Simulation summary

Q: What does r²SCAN+U give for orthorhombic Fe3O4 (#74)?
A: The heat of formation is -1.65 eV atom⁻¹.
When Fe3O4 (magnetite, Fd-3m) is measured, the formation enthalpy is -1117.4 kJ/mol (298 K, internally consistent dataset, optimised value).

Q: What does optB86b-vdW give for Mg2LaHgP3 (P63/mmc) (remark: doubtful: it includes the strain energy of another functional's geometry)?
A: The heat of formation is -0.75 eV atom⁻¹.

Task: estimate the mBEEF result for orthorhombic GeNi8SnY2 (#71).
Answer: heat of formation -0.48 eV atom⁻¹

Q: What does DFT (r2SCAN) give for rhombohedral Fe3WZr2 (#166)?
A: The heat of formation is -0.07 eV atom⁻¹.

Q: What does DFT (r2SCAN) give for orthorhombic AsZn (#61)?
A: The heat of formation is -0.20 eV atom⁻¹.

Q: What does DFT (r2SCAN) give for SnC (R3m)?
A: The heat of formation is 0.70 eV atom⁻¹.

Task: estimate the hybrid DFT (HSE06) result for Ag2ZnSiS2Te2 (Cm).
Answer: heat of formation -0.38 eV atom⁻¹

Task: estimate the r²SCAN+rVV10 result for orthorhombic GeSe2 (#72).
Answer: heat of formation -0.26 eV atom⁻¹
In experiments on GeSe2 (phase not stated), the formation enthalpy is -93.2 kJ/mol (single crystal, 298.15 K, mean of two discrepant calorimetric methods, uncertainty 12 kJ/mol, fluorine combustion).

Task: estimate the DFT (r2SCAN) result for Fe2Pt8Au (C2/m).
Answer: heat of formation -0.17 eV atom⁻¹

Q: What does r²SCAN+rVV10 give for orthorhombic Nb2Se5Ta (#63)?
A: The heat of formation is -0.95 eV atom⁻¹.

Q: What does DFT (r2SCAN) give for monoclinic BaP4 (#14)?
A: The heat of formation is -0.55 eV atom⁻¹.

Q: What does DFT (r2SCAN) give for hexagonal S2Sc6Zn (#189) (P-62m order with 67% unlike pairs)?
A: The heat of formation is -0.88 eV atom⁻¹.

Q: What does r²SCAN+rVV10 give for C34H28S2 (P-1)?
A: The heat of formation is 0.01 eV atom⁻¹.

Task: estimate the DFT (r2SCAN) result for orthorhombic BiCsF4O (#51).
Answer: heat of formation -2.18 eV atom⁻¹

Q: What does DFT (r2SCAN) give for hexagonal C2GeMn4Si (#187)?
A: The heat of formation is -0.10 eV atom⁻¹.

Q: What does DFT (r2SCAN) give for monoclinic Ga2LaRu (#11)?
A: The heat of formation is -0.62 eV atom⁻¹.